Computed values

AgInGeS4 (I-4); r²SCAN; E$_{hull}$ 0.0 meV atom⁻¹; crystal binding energy relative to isolated atoms 3.50 eV per atom; crystallographic density D$_{x}$ 4.28 g/cc
orthorhombic C$_{3}$H$_{8}$MnN$_{2}$O$_{6}$ (Pna2$_{1}$); r²SCAN+U+rVV10; E$_{hull}$ 177 meV atom⁻¹; crystallographic density D$_{x}$ 1.86 g/cc
triclinic C$_{32}$H$_{30}$Cl$_{4}$N$_{4}$O$_{4}$ (P$\bar{1}$); r²SCAN+rVV10; E$_{hull}$ 269 meV atom⁻¹; crystal binding energy relative to isolated atoms 4.92 eV per atom; crystallographic density D$_{x}$ 1.46 g/cc
monoclinic Ba$_{5}$Cr$_{3}$O$_{13}$ (P2$_{1}$); r²SCAN+U; E$_{hull}$ 5 meV atom⁻¹; crystallographic density D$_{x}$ 4.71 g/cc
trigonal K$_{3}$AcSb$_{2}$O$_{6}$ (P$\bar{3}$m1); r²SCAN; E$_{hull}$ 0.0 meV atom⁻¹; crystal binding energy relative to isolated atoms 4.48 eV per atom; crystallographic density D$_{x}$ 4.55 g/cc; ΔE$_{f}$ with SOC -2.120 eV per atom
trigonal BaSr$_{2}$Po$_{3}$ (P$\bar{3}$m1); r²SCAN+rVV10; E$_{hull}$ 5 meV atom⁻¹; crystal binding energy relative to isolated atoms 4.03 eV per atom; crystallographic density D$_{x}$ 6.27 g/cc; ΔE$_{f}$ with SOC -1.686 eV per atom
monoclinic KLa(NH$_{2}$)$_{4}$ (C2/c); r²SCAN; E$_{hull}$ 0.0 meV atom⁻¹; crystal binding energy relative to isolated atoms 3.62 eV per atom; crystallographic density D$_{x}$ 2.37 g/cc
Ni2VO3(PO4) (Cm); r²SCAN+U; E$_{hull}$ 20 meV atom⁻¹; crystallographic density D$_{x}$ 4.24 g/cc